Calculated properties

melt-quenched amorphous aluminum titanium hafnium oxide (Ti/(Al+Ti+Hf) = 0.36, Hf/(Al+Ti+Hf) = 0.21); r²SCAN+rVV10 (remark: a learned potential made the glass); harmonic heat capacity (100 K) 0.169 J/(g K); harmonic heat capacity (150 K) 0.282 J/(g K); harmonic heat capacity (200 K) 0.378 J/(g K); harmonic heat capacity (250 K) 0.453 J/(g K); harmonic heat capacity (300 K) 0.510 J/(g K); harmonic heat capacity (400 K) 0.586 J/(g K)